At the r2SCAN meta-GGA level, the (100) surface of Ti2O(PO4)2 in P-1 (ending in O over O) shows a calculated surface bandgap E_g of 2.31 eV.
According to r2SCAN+rVV10, the (001) surface of Tl3BiCl6 in P42/m (ending in 2 Cl over Tl3BiCl2) has a calculated surface bandgap E_g of 3.11 eV.